Formula; Space group; Case; Theory; Remark; Result
BaP4Te2; Pnma, No. 62; Se_P center, Wyck. 4c, x/a = 0.1, y/b = 0.25, z/c = 0.67; r²SCAN+rVV10 with HSE06 band edges; further charges may be stable; "ZPL for capture of a valence-band hole (initial charge state -1) 0.93 eV; Franck-Condon shift dFC for capture of a hole by a center of charge -1 0.33 eV; average phonon energy ⟨ħω⟩ for hole trapping at a defect of charge -1 16 meV; Huang–Rhys factor (lower bound) for hole capture in the -1 charge state 21.4; classical hole capture barrier (q = -1) 0.27 eV; PL band maximum ħω_max for radiative capture of a VBM hole in charge state -1 0.60 eV"
Hf3SnO8; P2, No. 3; Al_Hf center, Wyck. 1c, x/a = 0.5, y/b = 0.5, z/c = 0; r²SCAN with HSE06 band edges; -; "0–0 transition energy for electron capture starting from charge state 0 4.02 eV; reorganisation energy λ for electron capture by a centre of charge 0 1.41 eV; mean phonon energy ħω for electron capture at q = 0 51 meV; HR factor S, lower limit (e⁻ capture, charge state 0) 27.8; classical barrier for electron capture by multiphonon emission at a center of charge 0 1.21 eV; peak photon energy emitted if electron capture by the 0 charge state is radiative 2.61 eV"
Ba3W2O9; R-3c, No. 167; K_Ba center; r²SCAN with HSE06 band edges; -; "0–0 transition energy for electron capture starting from charge state 0 3.81 eV; reorganisation energy λ for electron capture by a centre of charge 0 1.35 eV; mean phonon energy ħω for electron capture at q = 0 54 meV; HR factor S, lower limit (e⁻ capture, charge state 0) 25.2; classical barrier for electron capture by multiphonon emission at a center of charge 0 1.12 eV; peak photon energy emitted if electron capture by the 0 charge state is radiative 2.46 eV"
BaLu2O4; Pnma, No. 62; Ce_Lu center, Wyck. 4c, x/a = 0.07, y/b = 0.25, z/c = 0.39; r²SCAN with HSE06 band edges; further charges may be stable; "ZPL for capture of a valence-band hole (initial charge state 0) 3.15 eV; Franck-Condon shift dFC for capture of a hole by a center of charge 0 0.95 eV; average phonon energy ⟨ħω⟩ for hole trapping at a defect of charge 0 61 meV; Huang–Rhys factor (lower bound) for hole capture in the 0 charge state 15.7; classical hole capture barrier (q = 0) 1.27 eV; PL band maximum ħω_max for radiative capture of a VBM hole in charge state 0 2.20 eV"
spinel Sn3N4; Fd-3m; P on N's site; r²SCAN with HSE06 band edges; further charges may be stable; "ZPL for capture of a valence-band hole (initial charge state 0) 0.96 eV; Franck-Condon shift dFC for capture of a hole by a center of charge 0 0.31 eV; average phonon energy ⟨ħω⟩ for hole trapping at a defect of charge 0 45 meV; Huang–Rhys factor (lower bound) for hole capture in the 0 charge state 6.9; classical hole capture barrier (q = 0) 0.34 eV; PL band maximum ħω_max for radiative capture of a VBM hole in charge state 0 0.65 eV"
BaAl(BO3)F2; P-62c; N on O's site; r²SCAN with HSE06 band edges; -; "0–0 transition energy for electron capture starting from charge state 0 4.82 eV; reorganisation energy λ for electron capture by a centre of charge 0 1.52 eV; mean phonon energy ħω for electron capture at q = 0 87 meV; HR factor S, lower limit (e⁻ capture, charge state 0) 17.6; classical barrier for electron capture by multiphonon emission at a center of charge 0 1.78 eV; peak photon energy emitted if electron capture by the 0 charge state is radiative 3.30 eV"
Ca3(BO3)2; R-3c; Cl on O's site; r²SCAN with HSE06 band edges; -; "ZPL for capture of a valence-band hole (initial charge state -1) 4.14 eV; Franck-Condon shift dFC for capture of a hole by a center of charge -1 1.93 eV; average phonon energy ⟨ħω⟩ for hole trapping at a defect of charge -1 94 meV; Huang–Rhys factor (lower bound) for hole capture in the -1 charge state 20.5; classical hole capture barrier (q = -1) 0.64 eV; PL band maximum ħω_max for radiative capture of a VBM hole in charge state -1 2.21 eV"
Sr3P14; P21/c, No. 14; V_Sr center, at (0.2, 0.16, 0.39) on a 4e lattice site; r²SCAN with HSE06 band edges; further charges may be stable; "0–0 transition energy for electron capture starting from charge state +2 1.56 eV; reorganisation energy λ for electron capture by a centre of charge +2 0.57 eV; mean phonon energy ħω for electron capture at q = +2 30 meV; HR factor S, lower limit (e⁻ capture, charge state +2) 18.6; classical barrier for electron capture by multiphonon emission at a center of charge +2 0.44 eV; peak photon energy emitted if electron capture by the +2 charge state is radiative 0.99 eV"
ordered AlSb0.5As0.5; P-4m2, No. 115; As_i center; HSE06; -; "0–0 transition energy for electron capture starting from charge state 0 0.55 eV; reorganisation energy λ for electron capture by a centre of charge 0 0.29 eV; mean phonon energy ħω for electron capture at q = 0 23 meV; HR factor S, lower limit (e⁻ capture, charge state 0) 12.8; classical barrier for electron capture by multiphonon emission at a center of charge 0 0.06 eV"
Ta2Pd3Se8; Pbam, No. 55; V_Se center, Wyckoff site 4h, x = 0.07, y = 0.38, z = 0.5; r²SCAN with HSE06 band edges; further charges may be stable; "0–0 transition energy for electron capture starting from charge state +1 0.90 eV; reorganisation energy λ for electron capture by a centre of charge +1 0.09 eV; peak photon energy emitted if electron capture by the +1 charge state is radiative 0.81 eV; photoluminescence linewidth at 300 K for recombination of a conduction-band electron with the defect in charge state +1 0.16 eV"
ordered CdSn0.5Ge0.5P2; I-4, No. 82; V_Sn center; r²SCAN with HSE06 band edges; further charges may be stable; "0–0 transition energy for electron capture starting from charge state +2 1.00 eV; reorganisation energy λ for electron capture by a centre of charge +2 0.49 eV; mean phonon energy ħω for electron capture at q = +2 18 meV; HR factor S, lower limit (e⁻ capture, charge state +2) 27.9; classical barrier for electron capture by multiphonon emission at a center of charge +2 0.13 eV; peak photon energy emitted if electron capture by the +2 charge state is radiative 0.50 eV"
tetragonal YTaO4; I41/a, No. 88; V_O center; r²SCAN with HSE06 band edges; further charges may be stable; "ZPL for capture of a valence-band hole (initial charge state +1) 3.45 eV; Franck-Condon shift dFC for capture of a hole by a center of charge +1 1.39 eV; average phonon energy ⟨ħω⟩ for hole trapping at a defect of charge +1 43 meV; Huang–Rhys factor (lower bound) for hole capture in the +1 charge state 32.2; classical hole capture barrier (q = +1) 0.77 eV; PL band maximum ħω_max for radiative capture of a VBM hole in charge state +1 2.07 eV"
BeCN2; I-42d, No. 122; S_N center; r²SCAN with HSE06 band edges; -; "0–0 transition energy for electron capture starting from charge state 0 3.38 eV; reorganisation energy λ for electron capture by a centre of charge 0 2.90 eV; mean phonon energy ħω for electron capture at q = 0 53 meV; HR factor S, lower limit (e⁻ capture, charge state 0) 54.4; classical barrier for electron capture by multiphonon emission at a center of charge 0 0.02 eV"
cubic Y2O3; Ia-3; interstitial Mn; HSE06; -; "0–0 transition energy for electron capture starting from charge state +3 4.20 eV; reorganisation energy λ for electron capture by a centre of charge +3 1.87 eV; mean phonon energy ħω for electron capture at q = +3 61 meV; HR factor S, lower limit (e⁻ capture, charge state +3) 30.5"
defect chalcopyrite ZnGa2S4; I-4, No. 82; Mg_Ga center, Wyckoff 2b, (x, y, z) = (0, 0, 0.5); r²SCAN with HSE06 band edges; further charges may be stable; "0–0 transition energy for electron capture starting from charge state 0 2.84 eV; reorganisation energy λ for electron capture by a centre of charge 0 0.60 eV; mean phonon energy ħω for electron capture at q = 0 26 meV; HR factor S, lower limit (e⁻ capture, charge state 0) 22.9; classical barrier for electron capture by multiphonon emission at a center of charge 0 2.12 eV; peak photon energy emitted if electron capture by the 0 charge state is radiative 2.25 eV"
Mg2SiO4; Cmc21, No. 36; Si_i center; r²SCAN with HSE06 band edges; further charges may be stable; "0–0 transition energy for electron capture starting from charge state +4 3.57 eV; reorganisation energy λ for electron capture by a centre of charge +4 3.29 eV"
Au3NbTe4; P-43m, No. 215; I_Te center; r²SCAN+rVV10 with HSE06 band edges; -; "ZPL for capture of a valence-band hole (initial charge state 0) 0.89 eV; Franck-Condon shift dFC for capture of a hole by a center of charge 0 0.11 eV; average phonon energy ⟨ħω⟩ for hole trapping at a defect of charge 0 17 meV; Huang–Rhys factor (lower bound) for hole capture in the 0 charge state 6.5; classical hole capture barrier (q = 0) 1.34 eV; PL band maximum ħω_max for radiative capture of a VBM hole in charge state 0 0.78 eV"
ordered CdTe0.875Se0.125; F-43m, No. 216; Se_Cd center, at (0.13, 0.13, 0.13) on a 16e lattice site; r²SCAN+rVV10 with HSE06 band edges; further charges may be stable; "0–0 transition energy for electron capture starting from charge state +1 1.10 eV; reorganisation energy λ for electron capture by a centre of charge +1 0.46 eV; mean phonon energy ħω for electron capture at q = +1 16 meV; HR factor S, lower limit (e⁻ capture, charge state +1) 29.2; classical barrier for electron capture by multiphonon emission at a center of charge +1 0.22 eV; peak photon energy emitted if electron capture by the +1 charge state is radiative 0.63 eV"
Ag2MgSiSe3S; Cm; Se vacancy, site 2a at 0.66 0 0.25; r²SCAN with HSE06 band edges; -; "0–0 transition energy for electron capture starting from charge state +2 1.20 eV; reorganisation energy λ for electron capture by a centre of charge +2 0.84 eV; mean phonon energy ħω for electron capture at q = +2 14 meV; HR factor S, lower limit (e⁻ capture, charge state +2) 59.3; classical barrier for electron capture by multiphonon emission at a center of charge +2 0.04 eV"
ordered Hf0.25Zr0.75O2; P1, No. 1; N_O center, Wyckoff site 1a, x = 0.34, y = 0.36, z = 0.4; r²SCAN with HSE06 band edges; further charges may be stable; 0–0 transition energy for electron capture starting from charge state 0 3.36 eV
Zn3P2S8; P-4n2; Fe on Zn's site, site 4h at 0 0.5 0.02; r²SCAN with HSE06 band edges; further charges may be stable; "ZPL for capture of a valence-band hole (initial charge state -1) 2.47 eV; Franck-Condon shift dFC for capture of a hole by a center of charge -1 0.24 eV; average phonon energy ⟨ħω⟩ for hole trapping at a defect of charge -1 45 meV; Huang–Rhys factor (lower bound) for hole capture in the -1 charge state 5.2; classical hole capture barrier (q = -1) 5.25 eV; PL band maximum ħω_max for radiative capture of a VBM hole in charge state -1 2.23 eV"
Ba3Al3As5; R-3c; As vacancy, site 18e at 0.63 0 0.25; r²SCAN+rVV10 with HSE06 band edges; further charges may be stable; "ZPL for capture of a valence-band hole (initial charge state 0) 1.37 eV; Franck-Condon shift dFC for capture of a hole by a center of charge 0 0.44 eV; average phonon energy ⟨ħω⟩ for hole trapping at a defect of charge 0 24 meV; Huang–Rhys factor (lower bound) for hole capture in the 0 charge state 18.3; classical hole capture barrier (q = 0) 0.48 eV; PL band maximum ħω_max for radiative capture of a VBM hole in charge state 0 0.92 eV"
olivine-type Mg2SiS4; -; Si_S center, 8d site (0.17, 0.52, 0.25); r²SCAN with HSE06 band edges; further charges may be stable; "ZPL for capture of a valence-band hole (initial charge state 0) 2.04 eV; Franck-Condon shift dFC for capture of a hole by a center of charge 0 0.60 eV; average phonon energy ⟨ħω⟩ for hole trapping at a defect of charge 0 39 meV; Huang–Rhys factor (lower bound) for hole capture in the 0 charge state 15.4; classical hole capture barrier (q = 0) 0.86 eV; PL band maximum ħω_max for radiative capture of a VBM hole in charge state 0 1.44 eV"
scheelite-type ScVO4; I41/a; Cl on O's site; r²SCAN with HSE06 band edges; further charges may be stable; "ZPL for capture of a valence-band hole (initial charge state 0) 2.73 eV; Franck-Condon shift dFC for capture of a hole by a center of charge 0 0.73 eV; average phonon energy ⟨ħω⟩ for hole trapping at a defect of charge 0 82 meV; Huang–Rhys factor (lower bound) for hole capture in the 0 charge state 8.9; classical hole capture barrier (q = 0) 1.37 eV; PL band maximum ħω_max for radiative capture of a VBM hole in charge state 0 2.00 eV"